Computed values

According to r²SCAN+U, monoclinic Mn2Te3O8 (space group C2/c, monoclinic) has a formation energy of a surface O vacancy of 3.13 eV.